formula & symmetry & case & functional & result \\
\hline
F₈OOs₂ & No. 12 & - & r2SCAN+rVV10 & volume 15 Å³/atom \\
CoCr₂Ni & No. 47 & - & DFT (r2SCAN) & magnetisation 0.30 T; spin polarisation at Fermi level -9 % \\
La₂NiP₂ & No. 194 & - & DFT (r2SCAN) & interband ε2 (3 eV) 7.4; interband ε2 (5 eV) 8.0 \\
Au₂MoO₆Ru & No. 11 & - & r2SCAN+U & volume 16 Å³/atom \\
LaNbO₄ & No. 13 & at a temperature of 600 K & DFT (r2SCAN) & lattice thermal conductivity 2.8 W/(m K); isotopically pure lattice thermal conductivity 2.8 W/(m K); lattice thermal conductivity in 100 nm grains 2.4 W/(m K); lattice thermal diffusivity 0.99 mm²/s; isochoric heat capacity 2.79 MJ/(m³ K); heat capacity weighted anharmonic linewidth percent of frequency 5.2 \\
AgAuCu₂Si₄Sr₂ & No. 21 & - & hybrid DFT (HSE06) & lowest optical phonon at the zone centre (negative if imaginary) 60.28 cm⁻¹ \\
Nb3Ru4Ge & R-3m & - & DFT (r2SCAN) & magnetisation 0.092 T; spin polarisation at Fermi level 27 % \\
AgBi₂Sc & No. 123 & - & DFT (r2SCAN) & states at the Fermi level 0.54 per eV per atom \\
GaTi4Se4S4 & F-43m & - & DFT (r2SCAN) & field gradient's asymmetry (Se) 0.01; field gradient Vzz (S) -0.51 ×10²¹ V/m²; field gradient's asymmetry (S) 0.07; quadrupole coupling size (S) 0.863 MHz; highest NQR line (S) 0.432 MHz \\
SrIn2S4 & Cmcm & - & r2SCAN shifted to the HSE06 gap & refractive index at long wavelengths 2.61; electronic permittivity 6.80; refractive index at 589 nm 2.96; birefringence at long wavelengths 0.067; birefringence at 589 nm 0.176; onset of direct absorption at 1 per μm 1.99 eV \\
MgRu₂Sc₃ & No. 123 & - & DFT (r2SCAN) & formation energy -0.5 eV/atom \\
FeSe2O5 & Pbcn & - & r2SCAN+U & electrons per atom (filled shells, Fe 3d) 6.1; band centre from the valence band top (filled shells, Fe 3d) -3.26 eV; electrons per atom (filled shells, Se 4p) 2.0; band centre from the valence band top (filled shells, Se 4p) -6.22 eV; electrons per atom (filled shells, O 2p) 4.8; band centre from the valence band top (filled shells, O 2p) -4.24 eV \\